We ran PBEsol on Al4PtIr3 [P4/mmm] and found that its lowest optical phonon at the zone centre (negative if imaginary) is 49.63 cm⁻¹. When ZnCd4S2Se3 [R3m] (-2% biaxial strain in the (0001) plane) is calculated with Stillinger-Weber (force field), the lowest optical phonon at the zone centre (negative if imaginary) is 43.95 cm⁻¹. When zinc-blende BP [F-43m] (+3% shear strain between [001] and [110]) is calculated with PBEsol, the lowest optical phonon at the zone centre (negative if imaginary) is 794.1 cm⁻¹, the mean electronic relative permittivity is 9.359, the mean lattice thermal conductivity at 300 K is 483.1 W/(m K), the mean lattice thermal conductivity at 300 K with a single isotope of each element is 542.3 W/(m K) and the long-wavelength refractive index (mean over directions) is 3.059. Experimentally, unstrained BP (F-43m) has a thermal conductivity of 490 W/(m K) and a refractive index of 3.251 (at 500 nm, 298 K). Experimentally, unstrained BP (zinc-blende, F-43m) has an electronic permittivity of 8.2. We ran PET-OMat-S+D3(BJ) (machine-learned potential) on ordered Cd0.25Hg0.25Zn0.5S [P-42m] and found that its lowest optical phonon at the zone centre (negative if imaginary) is 39.12 cm⁻¹, its mean lattice thermal conductivity at 300 K is 3.795 W/(m K), its lattice thermal conductivity across the c axis at 300 K is 4.092 W/(m K), its lattice thermal conductivity along the c axis at 300 K is 3.201 W/(m K) and its mean lattice thermal conductivity at 300 K with a single isotope of each element is 3.924 W/(m K).